compound  space group  functional  mean ε2 over 800–2500 nm (interband only, no Drude term)
TaMnAl2  P4mm  r²SCAN  13